Simulation summary

Formula  Symmetry  Functional  Remark  Net magnetic moment [μB per formula unit]
NiCu  Pm3̄m  revTPSS  -  0.22
V₃SSe₅  Cm  r2SCAN+D3(BJ)  another spin order may be lower  3.00
AgBiTi2O6  R3  DFT-r2SCAN  -  0.00
V₅FeNi₂  P4̄m2  DFT-r2SCAN  -  0.00
BeAl₂O₄  Fd3̄m  DFT-r2SCAN  -  0.00
MnTi₄O₁₀  I4₁/a  r2SCAN+U  -  0.00
ThCo₄Pb  I4̄m2  DFT-r2SCAN  -  6.09
CoNi₂  I4/mmm  DFT-HSE06  -  3.41
hexagonal Pd2Ge  P-62m  DFT-r2SCAN  -  0.00
KSiON  Ima2  DFT-r2SCAN  -  0.00
SrCaAl₄O₈  Imm2  DFT-r2SCAN  -  0.00
BaLaRh₄  F4̄3m  DFT-PBE  -  0.00
NbMn2  P63/mmc  DFT (LDA)  -  0.00
2H-YCuO₂  P6₃/mmc  DFT-r2SCAN  -  0.00
Rb₂PbBr₄  Pbca  r2SCAN+rVV10  -  0.00
InPaO₄  P4/mmm  DFT-HSE06  -  0.00